First-principles data

Q: What does HSE06, on the structure from r2SCAN+rVV10 give for the sodium tin chloride NaSn₂Cl₅ [I4/mcm]?
A: The ion-clamped dielectric constant from the HSE06 hybrid functional is 4.14.

Q: What does HSE06, on the structure from r2SCAN give for Pb₇O₄(BO₃)Br₃ [C2/c]?
A: The ion-clamped dielectric constant from the HSE06 hybrid functional is 4.78.

Task: estimate the HSE06, on the structure from r2SCAN+rVV10 result for defect chalcopyrite CdAl2Te4 [I-4].
Answer: ion-clamped dielectric constant from the HSE06 hybrid functional 6.97